When Ti<sub>3</sub>Mo<sub>2</sub>Ge<sub>3</sub> (P6<sub>3</sub>/mcm) is calculated with DFT-r2SCAN, the cell volume (Z = 2) is 253.4 Å³.
We ran MACE-MPA-0+D3(BJ) (machine-learned potential) on scandium trichloride (Pmmn) and found that its unit cell volume is 196.8 Å³ and its number of atoms in the cell is 8.
When HfNiSi<sub>4</sub> (R-3m) is calculated with r2SCAN+rVV10, the volume of the unit cell (hexagonal axes) is 275.1 Å³ and the number of atoms in the cell is 18.
We ran DFT-r2SCAN on Tb3Os4Ge13 (Pm-3n) and found that its unit cell volume (40 atoms) is 736.4 Å³.
When Ta3NbC4 (Fmmm) is calculated with AM05, the conventional cell volume is 350.7 Å³ and the number of formula units Z is 4.
When YSc<sub>2</sub>AlN<sub>4</sub> (Cmme) is calculated with DFT-PBE, the unit-cell volume is 377.4 Å³ and the number of formula units Z is 4.
When CdHgS<sub>2</sub> (Pmc2<sub>1</sub>) is calculated with DFT-HSE06, the cell volume V (8 atoms) is 205.9 Å³.
We ran PET-MAD-S 1.6 (machine-learned potential) on RbBaRhF6 (F-43m) and found that its conventional cell volume (Z = 4) is 561.6 Å³ and its volume per atom is 15.60 Å³.
We ran DFT-r2SCAN on TlCuTiSe<sub>3</sub> (P2<sub>1</sub>/m) and found that its unit cell volume (Z = 2) is 278.9 Å³ and its volume per atom is 23.24 Å³.
We ran r2SCAN+rVV10 on BiAlSe<sub>2</sub>F<sub>4</sub> (P-1) and found that its cell volume (Z = 2) is 297.0 Å³ and its volume per atom is 18.56 Å³.
We ran r2SCAN+rVV10 on C<sub>12</sub>H<sub>19</sub>NO<sub>4</sub> (P2<sub>1</sub>) and found that its unit cell volume is 587.5 Å³, its number of formula units Z is 2 and its volume per atom is 8.160 Å³.
We ran DFT-r2SCAN on Nb2CS MAX phase (P63/mmc) and found that its volume of the conventional unit cell (8 atoms) is 110.5 Å³.
We ran DFT-PBEsol on Li3Ag (Pm-3m) and found that its volume of the unit cell (Z = 1) is 64.81 Å³ and its volume per atom is 16.20 Å³.
When antifluorite dilithium selenide (Fm-3m) is calculated with r2SCAN+D3(BJ), the volume of the conventional unit cell is 210.3 Å³ and the number of formula units Z is 4.
When CuPt-ordered InGaAs2 (R3m) is calculated with DFT-PBEsol, the unit cell volume (hexagonal axes) is 305.0 Å³ and the number of atoms in the cell is 12.
We ran r2SCAN+U on Li<sub>3</sub>MnAsO<sub>6</sub> (C2) and found that its unit-cell volume is 200.0 Å³ and its number of formula units Z is 2.